Simulation summary

According to DFT (r2SCAN), LaCuSeS (P2_1/c) has a static dielectric constant of 20.
At the DFT (r2SCAN) level, Rb2PdAsP (P2_1/m) (under biaxial strain of -1.2% in the (001) plane) (remark: doubtful) shows a static dielectric constant of 11.
According to DFT (r2SCAN), Ca2ZnMoN4 (Pmn2_1) has a static dielectric constant of 13.
At the DFT (r2SCAN) level, aluminum phosphide (F-43m) (using the AlAs cell parameters) shows a static dielectric constant of 10. Experiment gives unstrained AlP (zincblende, F-43m) a static permittivity of 9.8 (298 K).
According to DFT (r2SCAN), Be4S3O (P-43m) has a static dielectric constant of 8.
At the DFT (r2SCAN) level, IrSbTe (P213) shows a static dielectric constant of 23.
At the DFT (PBEsol) level, Mg2CdZnSe2S2 (Amm2) shows a static dielectric constant of 8.
At the DFT (PBEsol) level, HfNF (R-3m) shows a static dielectric constant of 21.